First-principles data

Task: estimate the DFT (r2SCAN) result for Hf3RhPd2Al3 [P-62m].
Answer: energy above the convex hull 21 meV per atom, crystal binding energy relative to isolated atoms 5.64 eV/atom, total density of states (TDOS) at EF 0.59 per eV per atom, γ_band 12.51 mJ/(mol K²), calculated density 10 g cm⁻³ and ΔEf with SOC -0.802 eV/atom

Q: What does DFT (r2SCAN) give for BiCuSn [F-43m, No. 216] (remark: doubtful: differences from other cells or methods may come from unequal k-meshes, smearings or other settings)?
A: The linear CTE α_avg (300 K) is 20.94 ppm/K, the thermodynamic Grüneisen parameter γth at room temperature is 2.513, the constant-pressure heat capacity at room temperature is 77.16 J/(mol K) and the 298.15 K entropy is 149.55 J/(mol K).

Q: What does r2SCAN+U give for LaMn3O12Ra4 [R-3m, No. 166]?
A: The energy above the convex hull is 24 meV per atom, the total density of states (TDOS) at EF is 0.58 per eV per atom, the γ_band is 27.6 mJ/(mol K²), the calculated density is 7.71 g cm⁻³ and the ΔEf with SOC is -2.605 eV/atom.

Q: What does PBEsol+DMFT give for Cu4MnS5 [I-4, No. 82] (+2% (001) biaxial strain)?
A: The electronic heat capacity coefficient is 25.53 mJ/(mol K²).

Task: estimate the PBEsol+DMFT result for LaPRh [I4_1md, No. 109].
Answer: electronic heat capacity coefficient 3.837 mJ/(mol K²)

Task: estimate the PBEsol+DMFT result for CoPt7 [Fm-3m, No. 225] (lattice parameters set to Ru7Co values).
Answer: electronic heat capacity coefficient 76.616 mJ/(mol K²)

Task: estimate the DFT (r2SCAN) result for AgLa4Y [P4/mmm, No. 123].
Answer: energy above the convex hull 27 meV per atom, crystal binding energy relative to isolated atoms 3.87 eV/atom, total density of states (TDOS) at EF 0.98 per eV per atom, γ_band 13.86 mJ/(mol K²) and calculated density 6.07 g cm⁻³

Q: What does DFT (r2SCAN) give for Ce5P6Th [C2/m, No. 12]?
A: The energy above the convex hull is 0.0 meV per atom, the crystal binding energy relative to isolated atoms is 5.62 eV/atom, the total density of states (TDOS) at EF is 0.64 per eV per atom, the γ_band is 18.1 mJ/(mol K²), the calculated density is 5.95 g cm⁻³ and the ΔEf with SOC is -1.779 eV/atom.